{"formula": "SbOF3", "sg": "Cmc2_1", "xc": "DFT-HSE06", "calculated E_g [eV]": 4.39}
{"formula": "RbKNiP2 (rubidium potassium nickel phosphide)", "sg": "Cmcm", "xc": "DFT-r2SCAN", "net spin moment [μB per atom]": 0.00}
{"formula": "ScAlN2 (scandium aluminum nitride)", "sg": "R-3m", "case": "sheared by +3.38% between the [0001] and [11-20] axes", "xc": "WC", "calculated E_g [eV]": 0.64}
{"formula": "RbCsSeO4", "sg": "C2/m", "xc": "DFT-r2SCAN", "density [g/cm^3]": 4.17, "energy relative to the most stable decomposition products [meV/atom]": 34, "atomisation energy per atom [eV atom⁻¹]": 3.71}
{"formula": "CaSc2Si2O8", "sg": "P-3c1", "xc": "DFT-PBE", "unit-cell parameter a [Å]": 5.378, "cell length c [Å]": 15.47, "density [g/cm^3]": 2.692, "mean distance to the closest neighbouring atom [Å]": 1.748}
{"formula": "α-Ta2C", "sg": "P-3m1", "case": "-3.6% biaxial strain in the (0001) plane, other dimensions held", "xc": "DFT-PBEsol", "remark": "without LO-TO splitting", "ω_max(Γ) [cm^-1]": 727}
{"formula": "TbBiTe3 (terbium bismuth telluride)", "sg": "Fddd", "xc": "DFT-HSE06", "remark": "4f levels left out", "calculated E_g [eV]": 0.95}
{"formula": "Ti3Mg2C2O3", "sg": "R-3m", "xc": "DFT-PBEsol", "net spin moment [μB per atom]": 0.00}
{"formula": "Tc4Pt2H (technetium platinum hydride)", "sg": "Cm", "xc": "DFT-r2SCAN", "net spin moment [μB per atom]": 0.00}
{"formula": "SnLi2GeO4", "sg": "I-42m", "xc": "DFT-r2SCAN", "mean atomic volume [Å3/atom]": 11.8}
{"formula": "MoRb2O2S2", "sg": "C2/c", "xc": "r²SCAN+rVV10", "shear modulus [GPa]": 9, "elastic modulus (E) [GPa]": 23}
{"formula": "ScOBr", "sg": "Pmmn", "xc": "r²SCAN+D4", "density [g/cm^3]": 3.83, "energy relative to the most stable decomposition products [meV/atom]": -32}